First-principles data

Compound & Space group & Method & Remark & Longitudinal sound velocity [km/s] & S-wave velocity VS [km/s] & Mean sound velocity vm [km/s] & T_Debye [K] & Minimum lattice thermal conductivity [W/(m K)] \\
\hline
LaIrSn & P-62m & DFT-r2SCAN & metallic, and in good metals electrons carry most of the heat & 3.91 & 1.92 & 2.16 & 225 & 0.53 \\